DFT results

1. NiAl5 (P4/mmm, No. 123), (110) surface plane, film thickness 3.9 Å: PBEsol+DMFT linear specific heat coefficient γ 5.214 mJ/(mol K²)
2. LiNi2As2 (I4/mmm): PBEsol+DMFT linear specific heat coefficient γ 7.950 mJ/(mol K²)
3. La2RhPt3Ge4 (P-4m2, No. 115): PBEsol+DMFT linear specific heat coefficient γ 13.18 mJ/(mol K²)
4. SrLaPd4As4 (Cmmm, No. 65): PBEsol+DMFT linear specific heat coefficient γ 6.97 mJ/(mol K²)